DFT results

- C16H11NOS2 (space group P-1): r2SCAN+rVV10 electric field gradient V_zz at O -15.0 ×10²¹ V/m², η_Q(O) 0.06, magnitude of C_Q(O) 9.29 MHz, highest O NQR frequency 2.79 MHz, electric field gradient V_zz at N -7.92 ×10²¹ V/m², η_Q(N) 0.45
- YVFe10Co (space group Imm2): r2SCAN electric field gradient V_zz at Co -3.60 ×10²¹ V/m², η_Q(Co) 0.38, magnitude of C_Q(Co) 36.6 MHz, highest Co NQR frequency 7.72 MHz
- Tl₂MgMnCl₆ (space group P2₁/c, monoclinic): r2SCAN+U+rVV10 electric field gradient V_zz at Tl 4.07 ×10²¹ V/m², η_Q(Tl) 0.59, electric field gradient V_zz at Mg 0.075 ×10²¹ V/m², η_Q(Mg) 0.27, magnitude of C_Q(Mg) 0.360 MHz, highest Mg NQR frequency 0.106 MHz
- Mg₁₄MnVO₁₆ (space group P4/mmm, tetragonal): r2SCAN+U electric field gradient V_zz at Mn -1.74 ×10²¹ V/m², η_Q(Mn) 0.00, magnitude of C_Q(Mn) 13.9 MHz, highest Mn NQR frequency 4.16 MHz, electric field gradient V_zz at V -0.64 ×10²¹ V/m², η_Q(V) 0.00
- La₂AlRhO₆ (space group Fm3̄m, cubic): r2SCAN electric field gradient V_zz at La 0.00 ×10²¹ V/m², electric field gradient V_zz at Al 0.00 ×10²¹ V/m², electric field gradient V_zz at Rh 0.00 ×10²¹ V/m², electric field gradient V_zz at O 6.95 ×10²¹ V/m², η_Q(O) 0.00, magnitude of C_Q(O) 4.30 MHz
- AmSeS (space group P2₁/c, monoclinic): r2SCAN electric field gradient V_zz at Se 32.7 ×10²¹ V/m², η_Q(Se) 0.82, electric field gradient V_zz at S -2.06 ×10²¹ V/m², η_Q(S) 0.34, magnitude of C_Q(S) 3.45 MHz, highest S NQR frequency 1.76 MHz
- SmFeSb₃ (space group Pbcm, orthorhombic): r2SCAN electric field gradient V_zz at Fe -3.75 ×10²¹ V/m², η_Q(Fe) 0.34
- Li₂Fe₃PtO₈ (space group R3̄m, rhombohedral): r2SCAN+U electric field gradient V_zz at Li 0.00 ×10²¹ V/m², electric field gradient V_zz at Fe -3.02 ×10²¹ V/m², η_Q(Fe) 0.62
- Y6Sb3AsSe2 (space group C2/m): r2SCAN+rVV10 electric field gradient V_zz at As -1.97 ×10²¹ V/m², η_Q(As) 0.02, magnitude of C_Q(As) 14.8 MHz, highest As NQR frequency 7.41 MHz, electric field gradient V_zz at Se -2.66 ×10²¹ V/m², η_Q(Se) 0.01
- FeGe₄P₄ (space group P1, triclinic): r2SCAN electric field gradient V_zz at Fe 1.67 ×10²¹ V/m², η_Q(Fe) 0.24
- SiO₂ (space group C222₁, orthorhombic): r2SCAN electric field gradient V_zz at Si 0.34 ×10²¹ V/m², η_Q(Si) 0.38
- Co₃PdSb₈ (space group P2/m, monoclinic): r2SCAN electric field gradient V_zz at Pd 4.72 ×10²¹ V/m², η_Q(Pd) 0.98, magnitude of C_Q(Pd) 75.4 MHz, highest Pd NQR frequency 20.0 MHz